DFT results

C18H15CrNO3 (space group P-1) was studied in r²SCAN+rVV10, where its carbon 2p occupation number per atom equals 2.7, its normalized first moment of the occupied C 2p projected density of states about the VBM equals -5.27 eV, its oxygen 2p occupation number per atom equals 4.5 and its normalized first moment of the occupied O 2p projected density of states about the VBM equals -5.95 eV.